When Ba2MgAu4Sb3 (P-4m2) is calculated with r2SCAN+rVV10, the imaginary part of the interband dielectric function at 3 eV is 12 and the imaginary part of the interband dielectric function at 5 eV is 6.4.
We ran r²SCAN on tetragonal CuNiTi2 (No. 123) and found that its imaginary part of the interband dielectric function at 3 eV is 15 and its imaginary part of the interband dielectric function at 5 eV is 14.
When tetragonal Sn3ZnRh4Sr2 (No. 115) is calculated with r²SCAN, the imaginary part of the interband dielectric function at 3 eV is 7.9 and the imaginary part of the interband dielectric function at 5 eV is 4.2.
We ran r²SCAN on Sc3ZrRu2 (P4/mmm) and found that its imaginary part of the interband dielectric function at 0.5 eV is 57, its imaginary part of the interband dielectric function at 0.75 eV is 33, its imaginary part of the interband dielectric function at 1 eV is 29, its imaginary part of the interband dielectric function at 1.25 eV is 30, its imaginary part of the interband dielectric function at 1.5 eV is 21 and its imaginary part of the interband dielectric function at 2 eV is 18.
We ran r²SCAN on tetragonal GaZnAu2Y (No. 119) and found that its imaginary part of the interband dielectric function at 0.5 eV is 90, its imaginary part of the interband dielectric function at 0.75 eV is 36, its imaginary part of the interband dielectric function at 1 eV is 19, its imaginary part of the interband dielectric function at 1.25 eV is 13, its imaginary part of the interband dielectric function at 1.5 eV is 13 and its imaginary part of the interband dielectric function at 2 eV is 11.
We ran r²SCAN on trigonal AgCu2Pt3 (No. 164) and found that its imaginary part of the interband dielectric function at 0.5 eV is 51, its imaginary part of the interband dielectric function at 0.75 eV is 45, its imaginary part of the interband dielectric function at 1 eV is 37, its imaginary part of the interband dielectric function at 1.25 eV is 26, its imaginary part of the interband dielectric function at 1.5 eV is 20 and its imaginary part of the interband dielectric function at 2 eV is 16.
We ran r²SCAN on hexagonal IrZr3Sc3Te2 (No. 189) and found that its imaginary part of the interband dielectric function at 3 eV is 11 and its imaginary part of the interband dielectric function at 5 eV is 7.5.
We ran r²SCAN on HfPdCuSi2 (I-4m2) and found that its imaginary part of the interband dielectric function at 0.5 eV is 74, its imaginary part of the interband dielectric function at 0.75 eV is 43, its imaginary part of the interband dielectric function at 1 eV is 20, its imaginary part of the interband dielectric function at 1.25 eV is 15, its imaginary part of the interband dielectric function at 1.5 eV is 16 and its imaginary part of the interband dielectric function at 2 eV is 21.
When LaRh2Zn2 (I4/mmm) is calculated with r²SCAN, the imaginary part of the interband dielectric function at 3 eV is 13 and the imaginary part of the interband dielectric function at 5 eV is 7.5.
We ran r²SCAN on tetragonal Cu3Sr2As4 (No. 115) and found that its imaginary part of the interband dielectric function at 0.5 eV is 24, its imaginary part of the interband dielectric function at 0.75 eV is 9.9, its imaginary part of the interband dielectric function at 1 eV is 7.3, its imaginary part of the interband dielectric function at 1.25 eV is 8.4, its imaginary part of the interband dielectric function at 1.5 eV is 12 and its imaginary part of the interband dielectric function at 2 eV is 16.
We ran r2SCAN+rVV10 on monoclinic Zn2Ba3As2P2 (No. 12) and found that its imaginary part of the interband dielectric function at 0.5 eV is 0.46, its imaginary part of the interband dielectric function at 0.75 eV is 0.60, its imaginary part of the interband dielectric function at 1 eV is 0.76, its imaginary part of the interband dielectric function at 1.25 eV is 1.7, its imaginary part of the interband dielectric function at 1.5 eV is 1.9 and its imaginary part of the interband dielectric function at 2 eV is 4.0.
We ran r²SCAN on monoclinic AlCu4 (No. 11) and found that its imaginary part of the interband dielectric function at 3 eV is 6.2 and its imaginary part of the interband dielectric function at 5 eV is 6.7.
We ran r²SCAN on cubic PdCaBa2O6 (No. 225) and found that its imaginary part of the interband dielectric function at 0.5 eV is 8.8, its imaginary part of the interband dielectric function at 0.75 eV is 7.8, its imaginary part of the interband dielectric function at 1 eV is 6.6, its imaginary part of the interband dielectric function at 1.25 eV is 2.6, its imaginary part of the interband dielectric function at 1.5 eV is 1.8 and its imaginary part of the interband dielectric function at 2 eV is 0.00.
When monoclinic In3Ag5Mg2 (No. 12) is calculated with r²SCAN, the imaginary part of the interband dielectric function at 3 eV is 7.3 and the imaginary part of the interband dielectric function at 5 eV is 2.1.
When Cu4Ag (Pmmn) is calculated with r²SCAN, the imaginary part of the interband dielectric function at 3 eV is 5.8 and the imaginary part of the interband dielectric function at 5 eV is 5.1.
We ran r²SCAN on V5Ni4P4 (I4/m) and found that its imaginary part of the interband dielectric function at 0.5 eV is 72, its imaginary part of the interband dielectric function at 0.75 eV is 56, its imaginary part of the interband dielectric function at 1 eV is 44, its imaginary part of the interband dielectric function at 1.25 eV is 33, its imaginary part of the interband dielectric function at 1.5 eV is 26 and its imaginary part of the interband dielectric function at 2 eV is 22.